First-principles data

r2SCAN meta-GGA predicts that orthorhombic tantalum trialuminide (TaAl3) (No. 59) has an energy above hull of 34 meV/atom, a cohesive energy of 5.02 eV/atom, a states at Fermi level of 0.05 per eV per atom, an unenhanced Sommerfeld coefficient of 0.44 mJ/(mol K²), a density of 6.94 g/cm³ and a formation energy with spin-orbit coupling of -0.330 eV/atom. Experimentally, TaAl3 (DO22, I4/mmm) has a cohesive energy of 4.79 eV per atom (derived from heat of formation). Experimentally, TaAl3 (I4/mmm) has a density of 7.02 g/cm³ (298 K) and a formation enthalpy of -95.3 kJ/mol (298 K, Knudsen effusion mass spectrometry).